Within DFT-HSE06, the (001) surface of AlTa2O6 (P42/mnm) (ending in half a plane of AlO2 over TaO2, from the bulk band edges) is found to have a surface electron affinity of 2.46 eV. A sheet of InGaSe<sub>3</sub> (P2<sub>1</sub>/m, monoclinic) (layer count 1) was studied in HSE12 (remark: doubtful), where its surface electron affinity equals 4.31 eV.